* LiPb₂IO₆ [C2/m]: DFT (r2SCAN) average Bader volume per Li atom 3.2 Å^3, average Bader volume per Pb atom 19.6 Å^3, average Bader volume per I atom 8.1 Å^3, average Bader volume per O atom 13.1 Å^3
* Nb₃Mn₇FeIn [P3m1]: DFT (r2SCAN) average Bader volume per Nb atom 15.8 Å^3, average Bader volume per Mn atom 13.4 Å^3, average Bader volume per Fe atom 13.6 Å^3, average Bader volume per In atom 18.7 Å^3
* BaAu2GaGe [P4/nmm]: DFT (r2SCAN) average Bader volume per Ba atom 25.3 Å^3, average Bader volume per Au atom 26.3 Å^3, average Bader volume per Ga atom 16.9 Å^3, average Bader volume per Ge atom 19.7 Å^3
* Rb₃Ge₂Cl₇ [I4/mmm]: r2SCAN+rVV10 average Bader volume per Rb atom 29.3 Å^3, average Bader volume per Ge atom 15.1 Å^3, average Bader volume per Cl atom 32.7 Å^3